At the r²SCAN+rVV10 level, Al₃CO₂ in No. 14 shows a net magnetic moment μ of 0.00 μB/atom.